Simulation summary

We ran LDA on trigonal In2AsSb [P3m1, #156] and found that its cell volume V is 120.5 Å³, its number of formula units Z is 1 and its volume per atom is 30.11 Å³.
When orthorhombic PbCuOS [Pmmm, #47] is calculated with SevenNet-0 (machine-learned potential), the unit cell volume (4 atoms) is 70.69 Å³.
When WN [P63/mmc] is calculated with optB86b-vdW, the cell volume V (Z = 2) is 40.42 Å³.
When hexagonal Y6PdIn2 [P-62m, #189] is calculated with r2SCAN, the volume of the conventional unit cell is 254.9 Å³ and the number of formula units Z is 1.
When rhombohedral Ag2Pt3Cu3 [R-3m, #166] is calculated with BEEF-vdW, the conventional cell volume (hexagonal axes) is 367.7 Å³, the number of formula units Z is 3 and the volume per atom is 15.32 Å³.
When trigonal HfSTe [P3m1, #156] is calculated with rVV10, the cell volume (Z = 2) is 163.0 Å³.
When Ba2W3As3 [P-6m2] is calculated with r2SCAN+rVV10, the unit cell volume is 384.6 Å³ and the number of formula units Z is 2.
When trigonal GeSb4STe6 [P-3m1, #164] is calculated with rev-vdW-DF2, the unit cell volume (Z = 1) is 364.8 Å³.